[hybrid DFT (HSE06)] GeS2 (Ibam, orthorhombic): calculated smallest direct gap = 3.13 eV
[DFT (r2SCAN)] BaAu2O4 (I41/a): theoretical density = 9.19 g/cm3, decomposition energy ΔEd (compound minus competing phases) = -227 meV per atom, cohesive energy of the solid = 4.11 eV per atom